## triclinic Rb2In2(Te4O10)(TeO3)2 (P-1, #2), fluorine incorporated on the oxygen sublattice, 2i site, fractional coordinates 0.27, 0.89, 0.15, growth regime where this defect forms most readily
r2SCAN with HSE06 band edges results
remark: further charges may be stable
defect formation energy ΔHD,q (q = +1, EF = EV): -1.70 eV
defect formation energy ΔHD,q (q = 0, EF = EV): 1.42 eV
defect formation energy ΔHD,q (q = -1, EF = EV): 4.53 eV

## monoclinic Au2(Se2O5)(SeO3)2 (C2/c, #15), fluorine incorporated on the oxygen sublattice, at (0.13, 0.05, 0.75), Wyckoff 8f, μi from equilibrium with the crystal's decomposition phases
r2SCAN with HSE06 band edges results
remark: further charges may be stable
defect formation energy ΔHD,q (q = +1, EF = EV): -1.30 eV
defect formation energy ΔHD,q (q = -1, EF = EV): 3.86 eV

## tetragonal Zn3P2S8 (P-4n2, #118), copper incorporated on the zinc sublattice, lattice site 2a (0 0 0), growth environment most favourable for its incorporation
r2SCAN with HSE06 band edges results
remark: further charges may be stable
defect formation energy ΔHD,q (q = +2, EF = EV): 1.19 eV
defect formation energy ΔHD,q (q = +1, EF = EV): 0.84 eV
defect formation energy ΔHD,q (q = 0, EF = EV): 0.53 eV
defect formation energy ΔHD,q (q = -1, EF = EV): 1.42 eV

## orthorhombic CaSc2O4 (Cmcm, #63), missing oxygen atom, 4c position, (x, y, z) = (0, 0.45, 0.25), growth chemical potentials minimizing the defect's E_form
r2SCAN with HSE06 band edges results
remark: further charges may be stable
defect formation energy ΔHD,q (q = +2, EF = EV): -6.42 eV
defect formation energy ΔHD,q (q = +1, EF = EV): -3.44 eV
defect formation energy ΔHD,q (q = 0, EF = EV): 0.90 eV

## monoclinic SrNb2O6, fluorine incorporated on the oxygen sublattice, Wyckoff position 4e (0.25, 0.14, 0.37), at the chemical potential limit most favorable to the defect
r2SCAN with HSE06 band edges results
remark: further charges may be stable
defect formation energy ΔHD,q (q = +1, EF = EV): -3.58 eV

## rhombohedral ordered Cd0.8Zn0.2Te (R3m, #160), lithium incorporated on the cadmium sublattice, lattice site 3a (0 0 0.4), growth environment most favourable for its incorporation
r2SCAN+rVV10 with HSE06 band edges results
remark: further charges may be stable
defect formation energy ΔHD,q (q = -1, EF = EV): 0.89 eV

## Cs2Te3 (Cmc21), F on Te's site, site 8b at 0.25 0.33 0.85, in the growth that favours it most
r2SCAN+rVV10 with HSE06 band edges results
defect formation energy ΔHD,q (q = +1, EF = EV): 0.44 eV
defect formation energy ΔHD,q (q = 0, EF = EV): 0.98 eV
defect formation energy ΔHD,q (q = -1, EF = EV): 1.80 eV

## Cd4SeS3 (R3m), interstitial S, in the growth that favours it most
r2SCAN+rVV10 with HSE06 band edges results
defect formation energy ΔHD,q (q = +2, EF = EV): 1.36 eV
defect formation energy ΔHD,q (q = +1, EF = EV): 1.31 eV
defect formation energy ΔHD,q (q = 0, EF = EV): 1.56 eV

## Cu2ScGaO4 (P-3m1), Ga vacancy, in the growth that favours it most
r2SCAN with HSE06 band edges results
defect formation energy ΔHD,q (q = -3, EF = EV): 6.58 eV

## trirutile-type Li2GeF6, native germanium interstitial, Δμ at the growth limit of lowest defect ΔHf
r2SCAN with HSE06 band edges results
remark: further charges may be stable
defect formation energy ΔHD,q (q = +4, EF = EV): -12.11 eV
defect formation energy ΔHD,q (q = +3, EF = EV): -9.00 eV
defect formation energy ΔHD,q (q = +2, EF = EV): -6.77 eV
defect formation energy ΔHD,q (q = 0, EF = EV): 4.67 eV

## monoclinic Ag2HgSnTe3S (Cm, #8), hydrogen interstitial, Δμ at the growth limit of lowest defect ΔHf
r2SCAN+rVV10 with HSE06 band edges results
defect formation energy ΔHD,q (q = +1, EF = EV): 0.75 eV
defect formation energy ΔHD,q (q = 0, EF = EV): 1.29 eV
defect formation energy ΔHD,q (q = -1, EF = EV): 2.36 eV

## Zr2SeS3 (C2/m), Cl on S's site, site 4i at 0.37 0 0.05, in the growth that favours it most
r2SCAN+rVV10 with HSE06 band edges results
defect formation energy ΔHD,q (q = +1, EF = EV): -1.07 eV
defect formation energy ΔHD,q (q = 0, EF = EV): 0.26 eV